Simulation summary

Crystal, Space group, System, Theory, Result
tetragonal CaAg4Ga2, P42/mnm, -, r2SCAN, interband contribution to ε_2 at 0.5 eV 68; interband contribution to ε_2 at 0.75 eV 66; interband contribution to ε_2 at 1 eV 46; interband contribution to ε_2 at 1.25 eV 27; interband contribution to ε_2 at 1.5 eV 21; interband contribution to ε_2 at 2 eV 12
trigonal PbHgSSe, P3m1, -, PET-OMat-S (machine-learned potential), "single-crystal elastic constant C44 14.34 GPa; Poisson's ratio (Voigt–Reuss–Hill average) 0.341; speed of sound (longitudinal, polycrystalline) 2.853 km s⁻¹; transverse sound velocity v_t of the polycrystalline aggregate 1.402 km s⁻¹; Debye temperature from elastic constants 151.7 K"
Gd(SO4)Cl, P21/c, -, r2SCAN, K/μ 2.13; longitudinal wave velocity 4.83 km s⁻¹; transverse speed of sound 2.60 km s⁻¹; mean sound speed 2.90 km s⁻¹; Debye temperature 353 K; minimum lattice contribution to the thermal conductivity 0.93 W/m·K
MgCd2WO6, R3, at 10 GPa, r2SCAN, calculated bandgap energy 3.1 eV